DFT results

[r2SCAN] CrTa3Se6 [P6_322]: cell volume = 404.4 Å³, number of formula units Z = 2
[Stillinger-Weber (force field)] Cd3Zn3S2Se4 [P3m1]: cell volume (Z = 1) = 290.0 Å³
[PBE+D3(BJ)] LiCuBr2 [P-4m2]: cell volume = 87.55 Å³, number of formula units Z = 1, volume per atom = 21.89 Å³
[rVV10] Cd2SnO4 [Pbam]: cell volume = 186.6 Å³, number of atoms in the cell = 14
[SevenNet-0 (machine-learned potential)] Ti4GaAlC2 [P-6m2]: cell volume = 111.0 Å³, number of formula units Z = 1
[PBEsol+U] MgTiF6 [Fm-3m]: cell volume = 461.9 Å³, number of formula units Z = 4
[HSE06] HfNb3O6 [R-3]: cell volume (hexagonal axes, 60 atoms) = 831.4 Å³
[HSE06] beta-Ga2Se3 [Cc]: cell volume (20 atoms) = 509.8 Å³
[r2SCAN] RbKC2 [Cc]: cell volume = 882.0 Å³, number of formula units Z = 8, volume per atom = 27.56 Å³
[r2SCAN] BiInF6 [R-3]: cell volume (hexagonal axes) = 406.6 Å³, number of atoms in the cell = 24, volume per atom = 16.94 Å³
[LDA] ordered In0.8Ga0.2P0.6As0.4 [Imm2]: cell volume = 491.4 Å³, number of atoms in the cell = 20, volume per atom = 24.57 Å³
[r2SCAN] Sr4YN3 [R-3m]: cell volume (hexagonal axes) = 598.6 Å³, number of formula units Z = 3, volume per atom = 24.94 Å³
[r2SCAN] CaMg7 [P-6m2]: cell volume (Z = 1) = 198.7 Å³
[SCAN+rVV10] Sc3Al4Ge2 [P-62m]: cell volume = 159.8 Å³, number of formula units Z = 1
[PBEsol] CoPdSi4 [R-3m]: cell volume (hexagonal axes, Z = 3) = 251.9 Å³
[rev-vdW-DF2] CuFeI4 [Cm]: cell volume (Z = 2) = 360.1 Å³